First-principles data

1. 2H-tungsten disulfide, W-site Na (Na_{W}): HSE06 0–0 transition energy for hole capture starting from charge state -2 1.03 eV, relaxation energy E_rel (hole capture, initial charge -2) 0.04 eV, luminescence peak if a centre of charge -2 captures a hole radiatively 0.99 eV, photoluminescence linewidth at 300 K for recombination of a valence-band hole with the defect in charge state -2 0.11 eV
2. Ba2Y2O5 [C2/m], Ba vacancy (V_{Ba}): r2SCAN with HSE06 band edges (remark: further charges may be stable) ZPL (e⁻ capture at q = -1) 3.22 eV, Franck-Condon shift d_FC for capture of an electron by a center of charge -1 0.94 eV, average phonon energy ⟨ħω⟩ for electron trapping at a defect of charge -1 45 meV, lower bound on the Huang–Rhys factor S for electron capture in charge state -1 21.2, classical CC-diagram barrier to nonradiative electron trapping by a defect of charge -1 1.38 eV, vertical emission energy for radiative electron capture by the -1 state 2.28 eV
3. Ag2VO2(AsO4) [P-1], vanadium-site Mo (Mo_{V}): r2SCAN with HSE06 band edges (remark: further charges may be stable) 0–0 transition energy for hole capture starting from charge state 0 1.97 eV, relaxation energy E_rel (hole capture, initial charge 0) 0.64 eV, average phonon energy ⟨ħω⟩ for hole trapping at a defect of charge 0 70 meV, luminescence peak if a centre of charge 0 captures a hole radiatively 1.33 eV, photoluminescence linewidth at 300 K for recombination of a valence-band hole with the defect in charge state 0 0.53 eV
4. K2CdO2 [Pbcn], N on O's site: r2SCAN with HSE06 band edges 0–0 transition energy for hole capture starting from charge state -1 2.31 eV, relaxation energy E_rel (hole capture, initial charge -1) 0.67 eV, average phonon energy ⟨ħω⟩ for hole trapping at a defect of charge -1 40 meV, lower bound on the Huang–Rhys factor S for hole capture in charge state -1 16.6, classical hole capture barrier from the configuration coordinate diagram (initial charge -1) 1.02 eV, luminescence peak if a centre of charge -1 captures a hole radiatively 1.65 eV